Calculated properties

- CrRhAs in P-62m, #189: DFT-r2SCAN (remark: without LO-TO splitting) maximum zone-center phonon frequency (no LO-TO splitting) 267 cm-1
- OsIr3Al4(100) surface in P4/mmm, #123: DFT-r2SCAN workfunction 4.10 eV
- Gd2Zn(SO4)2(TeO3)2(011) surface in P-1, #2, outermost layer O, subsurface half a layer of S2O2, O, O and Gd, from the bulk band edges: DFT-r2SCAN surface IP 9.47 eV
- TiRhIrZn in F-43m: DFT-r2SCAN shear modulus μ 107 GPa, elastic modulus 278 GPa, Poisson's ratio 0.30, density 12.2 g/cc, K 231 GPa, elastic anisotropy (universal index) 0.21
- CoFeO(PO4) in Pnma, #62: r²SCAN+U ΔEf -2.02 eV/atom
- beta-Ga2O3 in C2/m, S on O's site next to Zr on Ga's site: DFT-r2SCAN (remark: S_O–Zr_Ga(+5) may not be converged; the host may rearrange around S_O–Zr_Ga(+5)) E(5+/3+) - E_VBM 0.07 eV
- delafossite CuScO2 in R-3m, Co on Sc's site: r²SCAN with HSE06 band edges FWHM at room temperature of the luminescence from hole capture by a centre of charge -2 0.42 eV
- SrHgPaBr6 in P-31c: r²SCAN+rVV10 electron effective mass mn* (density of states) 14 m_e, 300 K effective density of conduction-band states NC 1.3e+21 per cm³, energy of the next same-spin conduction band above the lowest conduction band 0.00 eV, separation between Ec↑ and Ec↓ 0.45 eV, mdh* 10 m_e, effective valence band density of states (300 K) 8.3e+20 per cm³